compound & space group & system & functional & result \\
\hline
CaIrIn4 & Pmma & - & r²SCAN+SOC & N(E) within ~0.4 eV of EF 0.253 states/eV per atom \\
NbWSe5 & P21/m & +1.6% biaxial strain in the (100) plane & rev-vdW-DF2 & N(E) within ~0.4 eV of EF 0.234 states/eV per atom; elastic strain energy 4.615 meV per atom; average in-plane normal stress (+ tensile, − compressive) 2.160 GPa \\
Sr4Pd8Bi3Sb & Fmm2 & -3% (010) biaxial strain & DFT-HSE06 & N(E) within ~0.4 eV of EF 0.339 states/eV per atom; elastic strain energy 14.57 meV per atom; average in-plane normal stress (+ tensile, − compressive) -3.119 GPa \\
Ag9Zn2Al & P4/mmm & - & DFT-HSE06 & N(E) within ~0.4 eV of EF 0.257 states/eV per atom \\
TaAl2O4 & Imma & constrained to the TaGa2O4 lattice & DFT-HSE06 & N(E) within ~0.4 eV of EF 0.288 states/eV per atom \\
Ca2Cu2AsSb & P-6m2 & As_i^0 defect, periodic cell with 24 atoms & HSEsol & N(E) within ~0.4 eV of EF 0.216 states/eV per atom \\
CoIrNiPtCu6 & P1 & superlattice with 2/2 periodicity & DFT-HSE06 & N(E) within ~0.4 eV of EF 0.259 states/eV per atom; spin polarization near EF -1.58 %; maximum atom-resolved spin moment 2.299 μB \\
Pd6Ag5Sn & P2/m & - & GAM & N(E) within ~0.4 eV of EF 0.272 states/eV per atom \\
Ti2Sn & P6_3/mmc & Au_Sn defect, site fraction 1/12 & DFT-r2SCAN & N(E) within ~0.4 eV of EF 0.877 states/eV per atom \\
Ti2WAl9 & Fmmm & - & DFT-r2SCAN & N(E) within ~0.4 eV of EF 0.275 states/eV per atom; ΔH_mix relative to TiAl3 (I4/mmm) and WAl3 (I4/mmm) -40.84 meV per atom \\
Ga3Al3N4As2 & P3m1 & V_N^0 defect (site 4 of 4), periodic cell with 36 atoms & DFT-HSE06 & N(E) within ~0.4 eV of EF 0.148 states/eV per atom \\
TaPd6Bi & P4/mmm & Cd_Pd defect (next to 8 Pd and 4 Ta), site fraction 1/24 & HSE12s & N(E) within ~0.4 eV of EF 0.484 states/eV per atom \\
BaPtInGe2 & I4mm & - & DFT (LDA) & N(E) within ~0.4 eV of EF 0.341 states/eV per atom \\
C10H10CuN2S8 & P-1 & - & DFT-r2SCAN & N(E) within ~0.4 eV of EF 0.153 states/eV per atom \\
ZrIrIn5 & P4/mmm & neutral In vacancy (12-fold site), 28-atom cell & DFT-PBEsol & N(E) within ~0.4 eV of EF 0.408 states/eV per atom \\
Rh2Sb & Pnma & (100) surface plane, slab thickness = 11.4 Å & DFT-r2SCAN & N(E) within ~0.4 eV of EF 0.792 states/eV per atom \\
Fe2S3N & Pm & - & AM05 & N(E) within ~0.4 eV of EF 0.598 states/eV per atom; spin polarization near EF -32.14 %; maximum atom-resolved spin moment 0.869 μB \\
Ti8Si2C3N3 & P-3m1 & Sn_Si defect, doped with 25% tin & DFT-r2SCAN & N(E) within ~0.4 eV of EF 0.324 states/eV per atom \\
Al3N2As & P3m1 & - & DFT-r2SCAN & N(E) within ~0.4 eV of EF 0.089 states/eV per atom \\
HfTiBr6 & P-31m & V_Br^0 defect, periodic cell with 24 atoms & DFT-r2SCAN & N(E) within ~0.4 eV of EF 0.307 states/eV per atom; spin polarization near EF 27.11 %; total spin moment per cell 2.998 μB; maximum atom-resolved spin moment 1.268 μB \\
La5Zn2Sn & I4/mcm & - & DFT-r2SCAN & N(E) within ~0.4 eV of EF 1.092 states/eV per atom \\
Co5Cu2Al7 & P4/mmm & - & DFT-HSE06 & N(E) within ~0.4 eV of EF 0.241 states/eV per atom; arithmetic mean of the Voigt and Reuss shear moduli 114.9 GPa; Hill Young's modulus EH 281.8 GPa; elastic tensor component C11 325.0 GPa; elastic tensor component C12 103.1 GPa; elastic tensor component C13 116.8 GPa \\
Cu2Au2Ag & C2/c & - & AM05 & N(E) within ~0.4 eV of EF 0.278 states/eV per atom \\
Sr2PtPd3Si4 & C222 & - & SG4 & N(E) within ~0.4 eV of EF 0.484 states/eV per atom \\
Cu2Sn2Te3 & P2_1/c & - & TM & N(E) within ~0.4 eV of EF 0.274 states/eV per atom \\
Zr2BiAs & P6_3/mmc & Sb_Bi defect, site fraction 1/8 & HISS & N(E) within ~0.4 eV of EF 0.233 states/eV per atom \\
Sr2PdGa10 & I4/mmm & K_Sr defect, site fraction 1/4 & DFT-r2SCAN & N(E) within ~0.4 eV of EF 0.272 states/eV per atom \\
Mg4Y5Ag & P4/mmm & - & r²SCAN+SOC & N(E) within ~0.4 eV of EF 0.926 states/eV per atom \\
Sc3Zn2Ga & P-3m1 & N_i^0 defect, periodic cell with 36 atoms & DFT-r2SCAN & N(E) within ~0.4 eV of EF 0.600 states/eV per atom \\
Ba2Sr3Pd & C2/m & - & DFT-r2SCAN & N(E) within ~0.4 eV of EF 0.974 states/eV per atom \\
Hf4Ti2PdSb & Pm & - & DFT (LDA) & N(E) within ~0.4 eV of EF 0.962 states/eV per atom; ΔH_mix relative to Ti6PdSb (Pm-3) and Hf6PdSb (Pm-3) 17.16 meV per atom \\
Ir3Ni5Si8 & Cm & V_Ir^0 defect (6-fold site), periodic cell with 32 atoms & HSE12 & N(E) within ~0.4 eV of EF 0.146 states/eV per atom \\